Calculated properties

Ti₃CO (C2/c, no. 15) was studied in DFT (r2SCAN), where its energy above hull equals 70 meV/atom, its cohesive energy equals 6.47 eV/atom, its states at Fermi level equals 0.59 per eV per atom, its unenhanced Sommerfeld coefficient equals 7.00 mJ/(mol K²) and its density equals 4.89 g/cm³. Within DFT (r2SCAN), Na₃GaNp₃S₈ (R-3m, no. 166) is found to have an energy above hull of 89 meV/atom, a cohesive energy of 4.49 eV/atom, a states at Fermi level of 0.16 per eV per atom, an unenhanced Sommerfeld coefficient of 5.5 mJ/(mol K²), a density of 5.07 g/cm³ and a formation energy with spin-orbit coupling of -1.607 eV/atom.